First-principles data

Electrons in Na2BaSi2O6 (P21) was studied in HSE06 + SOC, where its Seebeck coefficient at 600 K and a carrier concentration of 1e+18 cm⁻³ equals -482 uV/K, its Seebeck coefficient at 600 K and a carrier concentration of 1e+19 cm⁻³ equals -287 uV/K and its Seebeck coefficient at 600 K and a carrier concentration of 1e+20 cm⁻³ equals -116 uV/K.
As measured, PdSb (P63/mmc) has a band gap of 0 eV (B8_1, a metal, no gap). Within PBEsol, sudburyite (palladium antimonide) is found to have a theoretical energy gap of 0.00 eV.
Within r2SCAN, MgCd2Zn3S6 (P3m1) (ε_biax = +2% in the (11-20) plane) is found to have a m_e* of 0.20 m_e.
Sn2Ge4Te7 (R-3m) was studied in r2SCAN+rVV10, where its density of states at the Fermi level equals 0.40 per eV per atom.